CaHgC₄N₄S₄ [I4̄, no. 82]
functional: DFT (PBEsol)
volume of the unit cell: 573.2 Å³
number of formula units Z: 2

SnNF [F4̄3m, no. 216]
functional: WC
volume of the unit cell (12 atoms): 147.5 Å³

KNa5O3 [R-3m]
functional: r2SCAN+rVV10
volume of the unit cell (hexagonal axes, Z = 6): 830.5 Å³

PZO [P4mm, no. 99]
functional: MACE-MPA-0 (machine-learned potential)
volume of the unit cell: 75.96 Å³
number of atoms in the cell: 5
volume per atom: 15.19 Å³

RbTlZn₂Br₆ [C2/c, no. 15]
functional: r2SCAN+rVV10
volume of the unit cell (Z = 4): 1404 Å³
volume per atom: 35.11 Å³

Lu₄Zr₃O₁₂ [P1̄, no. 2]
functional: r2SCAN+rVV10
volume of the unit cell (19 atoms): 241.3 Å³

BaSnZr₂O₆ [Pmm2, no. 25]
functional: PW91
volume of the unit cell (10 atoms): 150.4 Å³

Ca2SnTe3 [P-3m1]
functional: DFT-LDA
volume of the unit cell: 182.3 Å³
number of atoms in the cell: 6

FrNa₂Bi [Pmmn, no. 59]
functional: DFT (PBEsol)
volume of the unit cell: 325.9 Å³
number of formula units Z: 2

LiAlPb₂O₆ [R3, no. 146]
functional: AM05
volume of the unit cell (hexagonal axes): 351.7 Å³
number of atoms in the cell: 30

K₄MnO₃I₂ [C2/m, no. 12]
functional: r2SCAN+rVV10
volume of the unit cell: 1238 Å³
number of formula units Z: 4

Mg₅STe₂Se₂ [Cm, no. 8]
functional: PET-MAD-S 1.6 (machine-learned potential)
volume of the unit cell: 565.2 Å³
number of atoms in the cell: 20